Reported measurements

Measurements on LaFe4As12 (from fit above the magnetic ordering temperature) yield a Sommerfeld coefficient of 134 mJ/(mol K²).
Measurements on Zn yield a Sommerfeld coefficient of 0.628 mJ/(mol K²).
Measurements on TaC yield a Sommerfeld coefficient of 3.2 mJ/(mol K²).
Measurements on TiC (Fm-3m, B1 (NaCl type)) yield a Sommerfeld coefficient of 0.75 mJ/(mol K²).
By experiment, one obtains for ThB6 a Sommerfeld coefficient of 4.802 mJ/(mol K²).
Measurements on Sc (hex) yield a Sommerfeld coefficient of 11 mJ/(mol K²).
Measurements on Ti4AlN2.9 (MAX phase) yield a Sommerfeld coefficient of 8.14 mJ/(mol K²).
By experiment, one obtains for Ti (α, normal state) a Sommerfeld coefficient of 3.36 mJ/(mol K²).
Measurements on NbN0.835 (45.5 at.% N, nitrided powder) yield a Sommerfeld coefficient of 3.01 mJ/(mol K²).
By experiment, one obtains for CeRu2Si2 a Sommerfeld coefficient of 360 mJ/(mol K²).
By experiment, one obtains for SrPt3P (polycrystal) a Sommerfeld coefficient of 12.7 mJ/(mol K²).
By experiment, one obtains for Ce7Rh3 (P63mc, Th7Fe3 type, high-temperature value, above magnetic transition) a Sommerfeld coefficient of 1120 mJ/(mol K²).
By experiment, one obtains for MnSi (zero magnetic field) a Sommerfeld coefficient of 36 mJ/(mol K²).
By experiment, one obtains for InPt3 (Pm-3m, Cu3Au type) a Sommerfeld coefficient of 8.28 mJ/(mol K²).
Measurements on V3Si (Pm-3n, A15) yield a Sommerfeld coefficient of 55.6 mJ/(mol K²).
Measurements on UNi2In (Fm-3m, MnCu2Al type, low-temperature C/T, lowest T or extrapolated to 0 K) yield a Sommerfeld coefficient of 44.8 mJ/(mol K²).
By experiment, one obtains for Cs (low-temperature linear term, rough value) a Sommerfeld coefficient of 3.22 mJ/(mol K²).
By experiment, one obtains for Mg a Sommerfeld coefficient of 1.35 mJ/(mol K²).
By experiment, one obtains for VC0.84 a Sommerfeld coefficient of 3 mJ/(mol K²).
By experiment, one obtains for HfZn2 (Fd-3m, cubic Laves, MgCu2 type, zero magnetic field) a Sommerfeld coefficient of 19.8 mJ/(mol K²).
By experiment, one obtains for CeRhGe3 (I4mm, BaNiSn3 type) a Sommerfeld coefficient of 40 mJ/(mol K²).
By experiment, one obtains for Y0.35Co0.65 (zero field, at 0 K; nominal YCo2 with 35% Y) a Sommerfeld coefficient of 11.02 mJ/(mol K²).
By experiment, one obtains for Nb0.974O0.026 a Sommerfeld coefficient of 6.7 mJ/(mol K²).
By experiment, one obtains for CeCoIn5 (P4/mmm, HoCoGa5 type, C/T in normal state near Hc2 = 49.5 kOe, non-Fermi liquid, 0.2 K) a Sommerfeld coefficient of 1070.3 mJ/(mol K²).